Crystal, Symmetry, System, Functional, Remark, Result, observed
L10 ZnPd, P4/mmm, -, PET-OMAD-S (machine-learned potential), -, polycrystalline shear modulus in the Voigt-Reuss-Hill approximation 58.52 GPa; Hill-averaged Young's modulus 155.7 GPa; second-order elastic constant C11 234.7 GPa; second-order elastic constant C12 96.65 GPa; second-order elastic constant C13 134.9 GPa; second-order elastic constant C33 177.1 GPa, -
rhombohedral TlIBr₂, R3̄m, -, r²SCAN+rVV10, -, ρ 4.52 g/cm^3; energy above the convex hull of competing phases 104 meV per atom; cohesive energy of the solid 2.10 eV per atom, -
rhombohedral CPN₃, R3̄c, -, HSE, -, computed electronic band gap 1.16 eV, -
tetragonal Sr(ClO₄)₂ (strontium perchlorate), I4̄, -, r²SCAN, -, net magnetic moment μ 0.00 μB per atom, -
tetragonal Rh₂BaP₂, I4/mmm, -, r²SCAN, -, planar-surface αs 53 %; Q_LSP (−ε′/ε″) at 532 nm 0.00; R at 532 nm 35 %; visible light transmittance of a film 10 nm thick 42 %, -
tetragonal B₂CO, I4̄m2, -, r²SCAN, -, net magnetic moment μ 0.00 μB per atom, -
orthorhombic Mg₄H₃F₅, Imm2, -, GGA-PBE, -, "directionally averaged hole effective mass (harmonic mean) 1.592 m₀; E_mix (ref. MgF₂ and MgH₂, both P42/mnm) 18.38 meV per atom", -
rhombohedral LaKSe₂, R3̄m, "temperature: 300, mass of: K, mass: 23.0", "Boltzmann equation in r²SCAN+rVV10, with K's mass set to 23", -, "r2SCAN Boltzmann-transport lattice thermal conductivity κ_lat at 300 K, averaged over x, y and z, with the mass of one element artificially changed 4.46 W/(m K); largest principal value of the r2SCAN BTE lattice thermal conductivity tensor at 300 K with the mass of one element artificially altered 5.68 W/(m K); r2SCAN BTE phonon thermal conductivity κph in the direction of poorest heat conduction at 300 K, with one element assigned a different mass 2.03 W/(m K); ratio of κph along the most conductive direction to that along the least conductive at 300 K with one element assigned a different mass (Boltzmann transport, r²SCAN meta-GGA) 2.80; r2SCAN BTE isotope-pure κph at T = 300 K, averaged over directions, with one element assigned a different mass 4.58 W/(m K); mean relative phonon linewidth at 300 K (BTE, r2SCAN, one element's mass changed) 1.2 %", -
rhombohedral In₂ZrB₂O₆, R3̄, -, r²SCAN, -, electron effective mass m* 0.84 m₀, -
"lithium-doped Cu₂O with a dopant concentration of 10^17.6 cm⁻³, annealed at 550 °C after growth at 1100 °C, an anion share of 1 and a hydrogen partial pressure of 10^−0.5 bar", -, -, VASP (PBEsol with hybrid band edges), "hydrogen from H2 or its compound with the anion, whichever gives it the lower chemical potential", common logarithm of the compensating charge per cubic centimetre 19.84; supersaturation Δμ -0.971 eV, -
monoclinic Ti₂HfO₆, C2/m, -, r²SCANh, -, computed electronic band gap 3.88 eV, -
triclinic Cr₂La₂O₅N, P1, -, r²SCAN+rVV10, -, ρ 6.84 g/cm^3; energy above the convex hull of competing phases 64 meV per atom; cohesive energy of the solid 6.35 eV per atom, -
orthorhombic BiTeBr (bismuth tellurobromide), Pnma, -, r²SCAN+rVV10, -, lowest optical phonon frequency 18 cm^-1; wavenumber of the highest vibrational mode at the Brillouin zone center with TO–LO splitting 156 cm^-1, -
VCr4GaGe2, I4/mcm, -, r²SCAN, -, ρ 6.84 g/cm^3; cohesive energy of the solid 3.78 eV per atom; density of states at the Fermi energy 0.497 per eV per atom, -
trigonal AlBP₂, P3m1, -, GW (G0W0 from PBE), -, computed smallest valence-to-conduction band gap at the same k-point 2.076 eV, -
orthorhombic Hf₂SrBaO₆, Imm2, +3.38% shear strain between [100] and [010], r²SCAN, -, computed smallest valence-to-conduction band gap at the same k-point 4.369 eV, -
MoSe₂ (molybdenum diselenide), -, "sheet, two layers, turned 180°, Se over a hollow", PET-OMat-S+D3(BJ) (machine-learned potential), -, adhesion energy between the two layers 0.517 J m⁻², -
tetragonal Al₂CuRh, P4/mmm, -, GGA-PBEsol, without LO-TO splitting, highest phonon wavenumber at q = 0 (without LO–TO splitting) 372 cm^-1, -
tetragonal VSiB, I4₁/amd, -, r²SCAN, -, net magnetic moment μ 0.00 μB per atom, -
BaAu2SiS4, I222, -, r²SCAN+rVV10, -, volume per atom 24.0 Å³/atom, -
Pb2FeWO6, P21/c, element: Fe, PBEsol+U+V (U and V by linear response), -, DFT+U+V bandgap Eg (PBEsol functional) 2.37 eV, -
AgGaP2S6, C2, -, optB86b-vdW, -, ρ 3.48 g/cm^3; energy above the convex hull of competing phases 11 meV per atom, -
monoclinic CoFe, C2/m, on the lattice of RuCo, GGA-PBEsol, -, N(E) within ~0.2 eV of EF 0.855 states/eV per atom; average vF 3.260 10⁵ m/s; spin polarisation of the electronic states near the Fermi level -64.15 %; maximum site-projected spin moment 2.744 μ_B, "unstrained CoFe (Pm-3m): ordered moment 2.9 μB (for Fe, ordered alloy, neutron diffraction and magnetometer)"
triclinic Na₄GeO₄ (sodium orthogermanate), P1̄, -, HSE, -, computed direct gap Eg^dir 4.75 eV, -